DFT (PBEsol) predicts that MgGeO3 (C2/m) has a unit cell volume of 220.1 Å³ and a number of atoms in the cell of 20.
PET-OMat-S (machine-learned potential) gives Fe2Co2Pd4As3P (Fmm2) a unit cell volume (48 atoms) of 662.7 Å³.
PET-OMat-S (machine-learned potential) gives CdSn2Te2Se (C2) a unit cell volume of 718.9 Å³ and a number of formula units Z of 4.
r2SCAN meta-GGA gives Zr5Ni4Al (P4/m) a unit cell volume (Z = 1) of 170.0 Å³.